First-principles data

At the r²SCAN shifted to the HSE06 gap level, Ba2SmCu3O6 (P4/mmm) shows an ordinary index n_o at 589 nm (E ⊥ c) of 2.45 and an index of refraction for c-polarized light (589 nm) of 2.03.